Simulation summary

Formula & Symmetry & Theory & Result \\
\hline
Ag$_{4}$Cu & Cmcm & GGA-PBEsol & conventional cell volume 313.3 Å³; number of formula units Z 4; volume per atom 15.67 Å³ \\
Sc6RhIn3 & P21/m & r²SCAN & cell volume V 432.0 Å³; number of formula units Z 2 \\
LaCu$_{2}$Sn$_{3}$ & P6/mmm & r²SCAN & cell volume (6 atoms) 135.7 Å³ \\
ordered Mg$_{0.2}$Zn$_{0.8}$S$_{0.8}$Se$_{0.2}$ & Imm2 & optPBE-vdW & unit cell volume (20 atoms) 432.6 Å³ \\
Y$_{3}$InN$_{4}$ & Pmmm & MACE-MPA-0 (machine-learned potential) & cell volume (Z = 1) 115.1 Å³; volume per atom 14.38 Å³ \\
ordered Hf$_{0.4}$Zr$_{0.4}$Ti$_{0.2}$N & Immm & r²SCAN & unit cell volume 228.1 Å³; number of atoms in the cell 20; volume per atom 11.40 Å³ \\
lead titanate & Amm2 & PBE+U & unit cell volume 128.4 Å³; number of atoms in the cell 10; volume per atom 12.84 Å³ \\
VMo$_{3}$S$_{7}$Te & P3m1 & r2SCAN+D3(BJ) & unit-cell volume (12 atoms) 222.2 Å³ \\